MACE-MPA-0 (machine-learned potential) predicts that SnTiSi<sub>2</sub>O<sub>8</sub> (space group Cmmm, no. 65) has a volume of the conventional unit cell (24 atoms) of 232.4 Å³ and a volume per atom of 9.683 Å³.

PET-MAD-S 1.6 (machine-learned potential) gives PAs<sub>3</sub>Te<sub>6</sub> (space group P2<sub>1</sub>/m, no. 11) a volume of the conventional unit cell (Z = 2) of 637.5 Å³.

r2SCAN+rVV10 gives La2BrCl2 (space group C2/m) a volume of the conventional unit cell of 627.0 Å³ and a number of formula units Z of 4.

HSE06+D3 gives SbAs<sub>3</sub>Se<sub>6</sub> (space group Pmc2<sub>1</sub>, no. 26) a volume of the conventional unit cell of 510.4 Å³ and a number of formula units Z of 2.

r2SCAN+rVV10 gives Zn2Be4SeS5 (space group Cm) a volume of the conventional unit cell (24 atoms) of 391.4 Å³.

GGA-PBEsol predicts that Nb<sub>2</sub>SC (space group Imm2, no. 44) has a volume of the conventional unit cell (8 atoms) of 105.5 Å³.

r²SCAN predicts that HfSiS4 (space group C2/m) has a volume of the conventional unit cell of 574.3 Å³ and a number of formula units Z of 4.

r²SCAN gives Mo<sub>3</sub>Fe<sub>3</sub>CH<sub>2</sub> (space group Fd-3m, no. 227) a volume of the conventional unit cell (Z = 16) of 1462 Å³.